According to r2SCAN+U, Ba2CoIr3O12 in C2/m has a calculated electronic band gap E_g with SOC included of 0.00 eV.
At the r2SCAN+rVV10 level, rhombohedral La4Ir2Ag in No. 166 shows a calculated electronic band gap E_g with SOC included of 0.00 eV.
At the hybrid DFT (HSE06) level, a chemically disordered alloy of LuNbxTa1−xO4 (x = 0.1) in No. 15 shows a calculated electronic band gap E_g with SOC included of 5.38 eV.
At the hybrid DFT (HSE06) level, a chemically disordered alloy of LaxY1−xScO3 (x = 0.625) in No. 62 shows a calculated electronic band gap E_g with SOC included of 5.94 eV and a calculated E_g bowing factor of 0.31 eV.
According to hybrid DFT (HSE06), a chemically disordered alloy of HgS1−xTex (x = 0.881) in No. 154 has a calculated electronic band gap E_g with SOC included of 1.04 eV, a calculated direct band gap of 1.28 eV and a calculated E_g bowing factor of 0.40 eV.
According to r2SCAN+rVV10, tetragonal InSn2Bi in No. 122 has a calculated electronic band gap E_g with SOC included of 0.00 eV.
According to hybrid DFT (HSE06), a chemically disordered alloy of Cu2CdSi0.25Ge0.75S4 in No. 31 has a calculated electronic band gap E_g with SOC included of 1.81 eV and a calculated E_g bowing factor of 0.13 eV.
At the r2SCAN+rVV10 level, monoclinic PtV2Se6 in No. 12 shows a calculated electronic band gap E_g with SOC included of 0.00 eV.
According to DFT (r2SCAN), monoclinic Na2Au3Si2 in No. 12 has a calculated electronic band gap E_g with SOC included of 0.00 eV.
At the DFT (r2SCAN) level, hexagonal SrPtCu4 in No. 187 shows a calculated electronic band gap E_g with SOC included of 0.00 eV.
According to DFT (r2SCAN), Fe3Pt12Al in P4/mmm has a calculated electronic band gap E_g with SOC included of 0.00 eV.
According to DFT (r2SCAN), Ni8Pt6Ga in P-1 has a calculated electronic band gap E_g with SOC included of 0.00 eV.
According to r2SCAN+rVV10, monoclinic PbGe5Br12 in No. 12 has a calculated electronic band gap E_g with SOC included of 2.29 eV.
At the DFT (r2SCAN) level, tetragonal MnCuAu4 in No. 123 shows a calculated electronic band gap E_g with SOC included of 0.00 eV.
At the r2SCAN+rVV10 level, orthorhombic Na2CaZnBi2 in No. 26 shows a calculated electronic band gap E_g with SOC included of 0.00 eV.
According to hybrid DFT (HSE06), trigonal PbAlTeO6 in No. 163 has a calculated electronic band gap E_g with SOC included of 0.00 eV.
At the hybrid DFT (HSE06) level, a chemically disordered alloy of LaLuxSc1−xO3 (x = 0.75) in No. 62 shows a calculated electronic band gap E_g with SOC included of 5.84 eV, a calculated direct band gap of 6.13 eV, a calculated E_g bowing factor of 0.93 eV and a SOC-corrected bandgap bowing parameter of 1.23 eV.
According to DFT (r2SCAN), LaAu2Zn6 in P4/mmm has a calculated electronic band gap E_g with SOC included of 0.00 eV.
At the DFT (r2SCAN) level, cubic Ir6Al2B in No. 225 shows a calculated electronic band gap E_g with SOC included of 0.00 eV.
According to hybrid DFT (HSE06), Pt2InSb in Pbcm has a calculated electronic band gap E_g with SOC included of 0.00 eV.
At the DFT (r2SCAN) level, Ta6VW in I4/mmm shows a calculated electronic band gap E_g with SOC included of 0.00 eV.
According to hybrid DFT (HSE06), a chemically disordered alloy of (YxSc1−x)2O3 (x = 0.104) in No. 206 has a calculated electronic band gap E_g with SOC included of 5.72 eV and a calculated direct band gap of 5.72 eV.
At the r2SCAN+rVV10 level, monoclinic Sr2In2Bi3 in No. 12 shows a calculated electronic band gap E_g with SOC included of 0.00 eV.
At the DFT (r2SCAN) level, trigonal PuFeZn2H8 in No. 164 shows a calculated electronic band gap E_g with SOC included of 0.00 eV.